At the r2SCAN meta-GGA level, monoclinic Sc₆Se₅ (C2/m) shows an average Bader charge of Sc of 1.39 e and an average Bader charge of Se of -1.67 e.

At the r2SCAN+rVV10 level, monoclinic K₃NaU₂Se₆ (C2/m) shows an average Bader charge of K of 0.80 e, an average Bader charge of Na of 0.86 e, an average Bader charge of U of 1.98 e and an average Bader charge of Se of -1.20 e.

At the r2SCAN meta-GGA level, cubic Lu₂CdS₄ (Fd-3m) shows an average Bader charge of Lu of 2.01 e, an average Bader charge of Cd of 1.01 e and an average Bader charge of S of -1.26 e.

At the r2SCAN+U level, orthorhombic VO₂ (vanadium(IV) oxide) (Imm2) shows an average Bader charge of V of 2.19 e and an average Bader charge of O of -1.09 e.

According to r2SCAN+rVV10, monoclinic KZnInSe₃ (P2₁/m) has an average Bader charge of K of 0.82 e, an average Bader charge of Zn of 0.77 e, an average Bader charge of In of 1.25 e and an average Bader charge of Se of -0.95 e.

At the r2SCAN meta-GGA level, orthorhombic EuCr₂B₆ (Immm) shows an average Bader charge of Eu of 1.35 e, an average Bader charge of Cr of 0.96 e and an average Bader charge of B of -0.54 e.

According to r2SCAN meta-GGA, orthorhombic Mg₃Pd₃Sn (Cmmm) has an average Bader charge of Mg of 1.55 e, an average Bader charge of Pd of -1.53 e and an average Bader charge of Sn of -0.05 e.

According to r2SCAN+rVV10, orthorhombic Sr₂CaP₂ (Ibam) has an average Bader charge of Sr of 1.42 e, an average Bader charge of Ca of 1.33 e and an average Bader charge of P of -2.09 e.

At the r2SCAN meta-GGA level, orthorhombic La₂Ir₅Ge₄ (Fmmm) shows an average Bader charge of La of 1.69 e, an average Bader charge of Ir of -0.92 e and an average Bader charge of Ge of 0.31 e.

According to r2SCAN meta-GGA, orthorhombic AgInTiS₃ (Cmcm) has an average Bader charge of Ag of 0.22 e, an average Bader charge of In of 0.90 e, an average Bader charge of Ti of 1.87 e and an average Bader charge of S of -1.00 e.

According to r2SCAN meta-GGA, orthorhombic La₂NiS (Cmcm) has an average Bader charge of La of 1.37 e, an average Bader charge of Ni of -1.18 e and an average Bader charge of S of -1.57 e.

According to r2SCAN meta-GGA, monoclinic Mg₂Pt₂In (C2/c) has an average Bader charge of Mg of 1.60 e, an average Bader charge of Pt of -1.72 e and an average Bader charge of In of 0.24 e.